Simulation summary

PBE+D3(BJ) run on Li4AuInSn2 (R-3m) finished: volume of the unit cell (hexagonal axes) = 411.8 Å³, number of formula units Z = 3
r2SCAN+U run on Fe3Cr3O8 (C2/m) finished: cell volume = 298.2 Å³, number of atoms in the cell = 28
DFT-r2SCAN run on MgYPd (Pnma) finished: unit cell volume (12 atoms) = 259.5 Å³
N12 run on C5Sn3 (R3m) finished: volume of the conventional unit cell (hexagonal axes) = 325.1 Å³, number of atoms in the cell = 24